compound	symmetry	case	theory	remark	result
scheelite-type LaAsO4	-	mobile electrons	r2SCAN + SOC	-	Seebeck coefficient (1e+18 cm⁻³ doping, 600 K) -745 uV/K; Seebeck coefficient (1e+19 cm⁻³ doping, 600 K) -547 uV/K; Seebeck coefficient (1e+20 cm⁻³ doping, 600 K) -354 uV/K; Seebeck coefficient (1e+21 cm⁻³ doping, 600 K) -174 uV/K
Ag2HgSiTeSe3	Cm	hole carriers	r2SCAN + SOC	The undoped crystal's own electrons and holes change the coefficient by 10 μV/K or more up to 10¹⁹ per cm³ at 600 K and up to 10²⁰ at 900 K, and the second set's often at heavier doping and lower temperature too. Those values, of which some even have their sign reversed, hang on the gap, and on giving electrons and holes the same relaxation time. r2SCAN usually makes a gap too narrow. HSE06 gives these bands a gap of 0.81 eV	Seebeck coefficient (1e+18 cm⁻³ doping, 600 K) -60 uV/K; Seebeck coefficient (1e+19 cm⁻³ doping, 600 K) 404 uV/K; Seebeck coefficient (1e+20 cm⁻³ doping, 600 K) 273 uV/K; Seebeck coefficient (1e+21 cm⁻³ doping, 600 K) 92 uV/K
Ag3CrO4Cl	P4/nmm	hole carriers	HSE06 + SOC	-	Seebeck coefficient (1e+18 cm⁻³ doping, 600 K) 734 uV/K; Seebeck coefficient (1e+19 cm⁻³ doping, 600 K) 535 uV/K; Seebeck coefficient (1e+20 cm⁻³ doping, 600 K) 337 uV/K; Seebeck coefficient (1e+21 cm⁻³ doping, 600 K) 139 uV/K
K2LiAlP2	Ibam	hole carriers	HSE06 + SOC	-	Seebeck coefficient (1e+18 cm⁻³ doping, 600 K) 682 uV/K; Seebeck coefficient (1e+19 cm⁻³ doping, 600 K) 483 uV/K; Seebeck coefficient (1e+20 cm⁻³ doping, 600 K) 286 uV/K; Seebeck coefficient (1e+21 cm⁻³ doping, 600 K) 109 uV/K
CsMgI3	P63/mmc	electrons	r2SCAN + SOC	-	Seebeck coefficient (1e+18 cm⁻³ doping, 600 K) -557 uV/K; Seebeck coefficient (1e+19 cm⁻³ doping, 600 K) -360 uV/K; Seebeck coefficient (1e+20 cm⁻³ doping, 600 K) -178 uV/K; Seebeck coefficient (1e+21 cm⁻³ doping, 600 K) -56 uV/K
SrSnS2	Cm	holes	r2SCAN + SOC	The undoped crystal's own electrons and holes change the coefficient by 10 μV/K or more up to 10¹⁸ per cm³ at 900 K, and the second set's often at heavier doping and lower temperature too. Those values hang on the gap, and on giving electrons and holes the same relaxation time. r2SCAN usually makes a gap too narrow. HSE06 gives these bands a gap of 0.82 eV	Seebeck coefficient (1e+18 cm⁻³ doping, 600 K) 445 uV/K; Seebeck coefficient (1e+19 cm⁻³ doping, 600 K) 254 uV/K; Seebeck coefficient (1e+20 cm⁻³ doping, 600 K) 110 uV/K
Ba6TeSe3S2	C2/m	hole carriers	HSE06 + SOC	-	Seebeck coefficient (1e+18 cm⁻³ doping, 600 K) 552 uV/K; Seebeck coefficient (1e+19 cm⁻³ doping, 600 K) 354 uV/K; Seebeck coefficient (1e+20 cm⁻³ doping, 600 K) 169 uV/K; Seebeck coefficient (1e+21 cm⁻³ doping, 600 K) 61 uV/K
Cu2HfTe3	C2/m	hole carriers	r2SCAN + SOC	The undoped crystal's own electrons and holes change the coefficient by 10 μV/K or more up to 10¹⁹ per cm³ at 300 K, up to 10¹⁹ at 600 K and up to 10²⁰ at 900 K, and the second set's often at heavier doping and lower temperature too. Those values, of which some even have their sign reversed, hang on the gap, and on giving electrons and holes the same relaxation time. r2SCAN usually makes a gap too narrow. HSE06 gives these bands a gap of 0.41 eV	Seebeck coefficient (1e+18 cm⁻³ doping, 600 K) 19 uV/K; Seebeck coefficient (1e+19 cm⁻³ doping, 600 K) 74 uV/K; Seebeck coefficient (1e+20 cm⁻³ doping, 600 K) 111 uV/K; Seebeck coefficient (1e+21 cm⁻³ doping, 600 K) 53 uV/K
ThOs4As12	Im-3	hole carriers	r2SCAN + SOC	The undoped crystal's own electrons and holes change the coefficient by 10 μV/K or more up to 10¹⁸ per cm³ at 600 K and up to 10¹⁹ at 900 K, and the second set's often at heavier doping and lower temperature too. Those values hang on the gap, and on giving electrons and holes the same relaxation time. r2SCAN usually makes a gap too narrow. HSE06 gives these bands a gap of 0.65 eV	Seebeck coefficient (1e+18 cm⁻³ doping, 600 K) 374 uV/K; Seebeck coefficient (1e+19 cm⁻³ doping, 600 K) 270 uV/K; Seebeck coefficient (1e+20 cm⁻³ doping, 600 K) 117 uV/K; Seebeck coefficient (1e+21 cm⁻³ doping, 600 K) 43 uV/K
AlSbO4	Cmmm	mobile electrons	r2SCAN + SOC	-	Seebeck coefficient (1e+18 cm⁻³ doping, 600 K) -438 uV/K; Seebeck coefficient (1e+19 cm⁻³ doping, 600 K) -245 uV/K; Seebeck coefficient (1e+20 cm⁻³ doping, 600 K) -89 uV/K
Li4Sr3Ge2N6	C2/m	holes	r2SCAN + SOC	-	Seebeck coefficient (1e+18 cm⁻³ doping, 600 K) 689 uV/K; Seebeck coefficient (1e+19 cm⁻³ doping, 600 K) 491 uV/K; Seebeck coefficient (1e+20 cm⁻³ doping, 600 K) 294 uV/K; Seebeck coefficient (1e+21 cm⁻³ doping, 600 K) 121 uV/K
rhombohedral BaBiO3	-	hole carriers	HSE06 + SOC	-	Seebeck coefficient (1e+18 cm⁻³ doping, 600 K) 584 uV/K; Seebeck coefficient (1e+19 cm⁻³ doping, 600 K) 505 uV/K; Seebeck coefficient (1e+20 cm⁻³ doping, 600 K) 307 uV/K; Seebeck coefficient (1e+21 cm⁻³ doping, 600 K) 105 uV/K
Hf2ZrGeO8	I-42m	electrons	r2SCAN + SOC	-	Seebeck coefficient (1e+18 cm⁻³ doping, 600 K) -805 uV/K; Seebeck coefficient (1e+19 cm⁻³ doping, 600 K) -606 uV/K; Seebeck coefficient (1e+20 cm⁻³ doping, 600 K) -408 uV/K; Seebeck coefficient (1e+21 cm⁻³ doping, 600 K) -209 uV/K
ZnInAlSe4	I-4	hole carriers	HSE06 + SOC	-	Seebeck coefficient (1e+18 cm⁻³ doping, 600 K) 648 uV/K; Seebeck coefficient (1e+19 cm⁻³ doping, 600 K) 452 uV/K; Seebeck coefficient (1e+20 cm⁻³ doping, 600 K) 274 uV/K; Seebeck coefficient (1e+21 cm⁻³ doping, 600 K) 132 uV/K
Na3VO3S	R3c	hole carriers	HSE06 + SOC	The holes are so heavy that they may hop rather than move in bands, which the calculation assumes	Seebeck coefficient (1e+18 cm⁻³ doping, 600 K) 826 uV/K; Seebeck coefficient (1e+19 cm⁻³ doping, 600 K) 627 uV/K; Seebeck coefficient (1e+20 cm⁻³ doping, 600 K) 429 uV/K; Seebeck coefficient (1e+21 cm⁻³ doping, 600 K) 230 uV/K
Rb2Mg(H2P2O7)2·2H2O	P-1	hole carriers	HSE06 + SOC	The holes are so heavy that they may hop rather than move in bands, which the calculation assumes	Seebeck coefficient (1e+18 cm⁻³ doping, 600 K) 817 uV/K; Seebeck coefficient (1e+19 cm⁻³ doping, 600 K) 618 uV/K; Seebeck coefficient (1e+20 cm⁻³ doping, 600 K) 420 uV/K; Seebeck coefficient (1e+21 cm⁻³ doping, 600 K) 218 uV/K
Bi4Te3Se3	Cm	electrons	HSE06 + SOC	-	Seebeck coefficient (1e+18 cm⁻³ doping, 600 K) -58 uV/K; Seebeck coefficient (1e+19 cm⁻³ doping, 600 K) -188 uV/K; Seebeck coefficient (1e+20 cm⁻³ doping, 600 K) -91 uV/K
BiSbTe3	R3m	holes	HSE06 + SOC	-	Seebeck coefficient (1e+18 cm⁻³ doping, 600 K) 29 uV/K; Seebeck coefficient (1e+19 cm⁻³ doping, 600 K) 110 uV/K; Seebeck coefficient (1e+20 cm⁻³ doping, 600 K) 171 uV/K; Seebeck coefficient (1e+21 cm⁻³ doping, 600 K) 60 uV/K
BiTeCl	P6_3mc	mobile electrons	r2SCAN + SOC	The undoped crystal's own electrons and holes change the coefficient by 10 μV/K or more up to 10¹⁸ per cm³ at 900 K, and the second set's often at heavier doping and lower temperature too. Those values hang on the gap, and on giving electrons and holes the same relaxation time. r2SCAN usually makes a gap too narrow. HSE06 gives these bands a gap of 0.78 eV	Seebeck coefficient (1e+18 cm⁻³ doping, 600 K) -429 uV/K; Seebeck coefficient (1e+19 cm⁻³ doping, 600 K) -241 uV/K; Seebeck coefficient (1e+20 cm⁻³ doping, 600 K) -98 uV/K
Y2RhSbO7	Imma	mobile electrons	r2SCAN + SOC	-	Seebeck coefficient (1e+18 cm⁻³ doping, 600 K) -603 uV/K; Seebeck coefficient (1e+19 cm⁻³ doping, 600 K) -407 uV/K; Seebeck coefficient (1e+20 cm⁻³ doping, 600 K) -228 uV/K; Seebeck coefficient (1e+21 cm⁻³ doping, 600 K) -106 uV/K
ordered HgGe0.5Si0.5P2	I-4	mobile electrons	HSE06 + SOC	-	Seebeck coefficient (1e+18 cm⁻³ doping, 600 K) -413 uV/K; Seebeck coefficient (1e+19 cm⁻³ doping, 600 K) -243 uV/K; Seebeck coefficient (1e+20 cm⁻³ doping, 600 K) -119 uV/K
Ba2MgO3	C2/c	mobile electrons	r2SCAN + SOC	-	Seebeck coefficient (1e+18 cm⁻³ doping, 600 K) -689 uV/K; Seebeck coefficient (1e+19 cm⁻³ doping, 600 K) -490 uV/K; Seebeck coefficient (1e+20 cm⁻³ doping, 600 K) -294 uV/K; Seebeck coefficient (1e+21 cm⁻³ doping, 600 K) -110 uV/K
FeTa2S6	Cm	mobile electrons	r2SCAN + SOC	The undoped crystal's own electrons and holes change the coefficient by 10 μV/K or more up to 10¹⁸ per cm³ at 900 K, and the second set's often at heavier doping and lower temperature too. Those values hang on the gap, and on giving electrons and holes the same relaxation time. r2SCAN usually makes a gap too narrow	Seebeck coefficient (1e+18 cm⁻³ doping, 600 K) -820 uV/K; Seebeck coefficient (1e+19 cm⁻³ doping, 600 K) -622 uV/K; Seebeck coefficient (1e+20 cm⁻³ doping, 600 K) -424 uV/K; Seebeck coefficient (1e+21 cm⁻³ doping, 600 K) -231 uV/K
Ba2BiAlO6	Fm-3m	mobile electrons	r2SCAN + SOC	The undoped crystal's own electrons and holes change the coefficient by 10 μV/K or more up to 10¹⁸ per cm³ at 600 K and up to 10¹⁹ at 900 K, and the second set's often at heavier doping and lower temperature too. Those values hang on the gap, and on giving electrons and holes the same relaxation time. r2SCAN usually makes a gap too narrow. HSE06 gives these bands a gap of 1.24 eV	Seebeck coefficient (1e+18 cm⁻³ doping, 600 K) -182 uV/K; Seebeck coefficient (1e+19 cm⁻³ doping, 600 K) -154 uV/K; Seebeck coefficient (1e+20 cm⁻³ doping, 600 K) -55 uV/K